First-principles data

We ran PET-MAD-S 1.6 (machine-learned potential) on InGa3N2As2 in Pm and found that its unit cell volume is 140.0 Å³, its number of formula units Z is 1 and its volume per atom is 17.50 Å³.
We ran PET-MAD-S 1.6 (machine-learned potential) on As1 In3 N1 P1 in P3m1 and found that its unit cell volume (Z = 1) is 137.4 Å³.
We ran PBEsol on KSrHfBiO6 in F-43m and found that its unit cell volume is 563.0 Å³ and its number of formula units Z is 4.
When As1 Ni5 V1 in P4/mmm is calculated with PBEsol, the unit cell volume is 82.87 Å³ and the number of atoms in the cell is 7.
We ran BEEF-vdW on Ir7 Mo1 in Fm-3m and found that its unit cell volume is 470.9 Å³ and its number of atoms in the cell is 32.
We ran PBEsol on C54 TiSi2 in Fddd and found that its unit cell volume (24 atoms) is 330.9 Å³ and its volume per atom is 13.79 Å³.
We ran SevenNet-0 (machine-learned potential) on LaLuSc2O6 in P-3m1 and found that its unit cell volume (10 atoms) is 142.8 Å³.
When C3 Hf1 Nb2 Ta1 in R3m is calculated with PET-OMAD-S (machine-learned potential), the unit cell volume (hexagonal axes, Z = 3) is 265.7 Å³ and the volume per atom is 12.65 Å³.
We ran rVV10 on As4 O2 S2 Se1 Te1 in Cm and found that its unit cell volume (Z = 2) is 438.2 Å³.
When Ca2 Cl5 Rb1 in Immm is calculated with PET-MAD-S 1.6+D3(BJ) (machine-learned potential), the unit cell volume (Z = 2) is 425.2 Å³.
When ordered In0.8Ga0.2P0.2As0.8 in Imm2 is calculated with BEEF-vdW, the unit cell volume is 564.9 Å³ and the number of atoms in the cell is 20.
We ran SevenNet-0 (machine-learned potential) on Co1 Ru3 V4 in P4/mmm and found that its unit cell volume is 105.9 Å³ and its number of atoms in the cell is 8.